According to PET-OMAD-S (machine-learned potential), trigonal BaTaSbO₆ (#149) has a conventional cell volume of 141.9 Å³ and a number of atoms in the cell of 9. At the r2SCAN level, monoclinic AgHg₂PdF₈ (#10) shows a volume of the unit cell of 183.4 Å³, a number of formula units Z of 1 and a volume per atom of 15.28 Å³. According to r2SCAN, SnGe2SiTe8 (P-4) has a conventional cell volume of 443.0 Å³ and a number of atoms in the cell of 12. According to r²SCAN+rVV10, monoclinic RbNaWS₄ (#11) has a unit cell volume of 385.0 Å³, a number of atoms in the cell of 14 and a volume per atom of 27.50 Å³. At the r²SCAN+U+rVV10 level, monoclinic W₂HCl₅ (#8) shows a volume of the unit cell (Z = 2) of 359.5 Å³ and a volume per atom of 22.47 Å³. At the PBEsol level, cubic RhPtAs (#216) shows a cell volume V (Z = 4) of 190.7 Å³. At the HSE06 level, rhombohedral CsKPtH₂ (#160) shows a unit cell volume (hexagonal axes, Z = 3) of 441.5 Å³. According to r²SCAN+rVV10, trigonal NiAs₂O₆ (#162) has a conventional cell volume of 86.64 Å³ and a number of atoms in the cell of 9.